Sn$_{2}$Nb$_{2}$O$_{7}$ (space group C2/m)
functional: hybrid DFT (HSE06)
lattice parameter a: 8.013 angstrom
unit cell dimension b: 7.365 angstrom
c-axis lattice parameter: 5.427 angstrom
angle β between the conventional lattice vectors a and c: 94.44 degrees

LaCuP (space group P$\bar{6}$m2)
functional: DFT (r2SCAN)
reflection dip wavelength λ$_{dip}$: 420 nm
reflectance at the dip minimum: 36 %

TiTa$_{4}$ (space group R$\bar{3}$m), -3.6% biaxial strain in the (0001) plane
functional: DFT (PBEsol)
softest optical mode frequency at q = 0 (negative if unstable): 100.5 1/cm

ScMg4Cu5 (space group P4/mmm)
functional: DFT (r2SCAN)
B$_{0}$: 78 GPa

MgCdZnTe$_{3}$ (space group Imm2)
functional: OFR2
calculated energy gap: 1.6 eV

SmN (space group Fm$\bar{3}$m), mobile holes (h⁺)
functional: hybrid DFT (HSE06)
highest power factor normalised by the relaxation time at room temperature with a Seebeck coefficient of magnitude no less than 100 microvolts per K: 12 ×10¹⁰ W/(m K² s)

SrLaCo2Si2 (space group P4mm)
functional: DFT (r2SCAN)
R at λ = 450 nm: 38 %
R at λ = 550 nm: 43 %
R at λ = 633 nm: 52 %
R at λ = 650 nm: 52 %

CoNi$_{2}$B (space group Cmcm)
functional: DFT (r2SCAN)
d$_{NN}$(Ni–B): 2.02 angstrom
d$_{NN}$(Co–B): 2.07 angstrom

CuP (space group Cmcm)
functional: DFT (r2SCAN)
PDOS(E$_{F}$) of copper 3d orbitals per eV per atom of Cu: 0.12
PDOS(E$_{F}$) of phosphorus 3p orbitals per eV per atom of P: 0.31

Na$_{2}$NpTe$_{3}$ (space group C2/m)
functional: r2SCAN+rVV10
calculated energy gap: 0.9 eV

SnTe (space group R$\bar{3}$m), +1.5% biaxial strain in the (0001) plane
functional: r2SCAN+rVV10
softest optical mode frequency at q = 0 (negative if unstable): 50.63 1/cm

PrZnSn (space group P6$_{3}$/mmc)
functional: DFT (r2SCAN)
remark: metallic, and in good metals electrons carry most of the heat
Pugh's ratio B/G: 1.42
longitudinal sound velocity v$_{L}$: 4.25 km s⁻¹
v$_{t}$: 2.56 km s⁻¹
Debye sound velocity v$_{D}$: 2.83 km s⁻¹
Debye temperature (Θ$_{D}$): 287 K
glass limit of κ$_{lat}$: 0.61 W/m·K